Computed values

Crystal	Space group	System	Method	Remark	Result
ZrIr$_2$Ga	#139	on the lattice of TiIr2Ga	PBEsol	-	minimum optical phonon frequency ω$_{min}$ at the Γ point (imaginary modes negative) 152.2 1/cm; phonon-limited in-plane resistivity ρ$_{ab}$ at room temperature 31.73 uOhm cm; c-axis resistivity due to electron-phonon scattering at room temperature 3.569 uOhm cm; λ 0.213; electronic mean free path at room temperature 18.45 nm
K$_2$GaNpCl$_6$	#146	-	r2SCAN+rVV10	-	E_above_hull 129 meV per atom; cohesive energy of the solid 3.80 eV atom⁻¹; crystallographic density D$_x$ 3.12 g/cc; formation enthalpy with spin-orbit coupling -2.010 eV atom⁻¹
Li$_2$MnCl$_4$	#121	-	LDA	-	longitudinal acoustic velocity (polycrystalline average) 3.314 km/s; transverse elastic wave velocity in the polycrystal 1.579 km/s; elastic-constant Debye temperature T$_D$ 190.9 K
Cs$_2$CuF$_4$	#64	-	HSE06	-	calculated lowest direct bandgap 5.33 eV
C$_6$H$_6$N$_2$O$_2$Te	#2	at 2 GPa	r2SCAN+D3(BJ)	doubtful	hole conductivity effective mass (directional harmonic mean) 1.788 m₀
(221)-oriented MnFeCo$_2$ surface	#123	-	r2SCAN	-	specific surface energy 2.71 J/m^2
BS	P-3c1	-	rev-vdW-DF2	-	energy barrier for interlayer sliding 0.07 meV Å⁻²; sliding barrier ΔE$_{slide}$ (larger value if there are two inequivalent gaps) 0.07 meV Å⁻²
LiPb(11-20)/AgAlTe$_2$(110) interface	-	-	r2SCAN+rVV10	this method failed a lab check: work of separation	work per unit area to separate the interface into two free surfaces 0.58 J/m^2
NbCuNi	Imma	1 + 1 superlattice	HSE06	doubtful: it includes the strain energy of another functional's geometry	ΔH$_f$ 0.14 eV atom⁻¹
VOF$_3$	#14	-	r2SCAN+rVV10	-	occupation n_3d per V atom 2.8; VBM-referenced center of mass of the occupied V 3d partial DOS -2.60 eV; occupation n_2p per O atom 4.3; VBM-referenced center of mass of the occupied O 2p partial DOS -0.88 eV; occupation n_2p per F atom 5.5; VBM-referenced center of mass of the occupied F 2p partial DOS -2.28 eV
amorphous In68Zn32 oxide	-	-	r2SCAN+rVV10	a learned potential made the glass	high-frequency dielectric constant ε$_∞$ 4.55; total static dielectric constant 15.1
HfNbTi$_2$C$_4$	#25	-	PBEsol	-	room-temperature resistivity 17.4 uOhm cm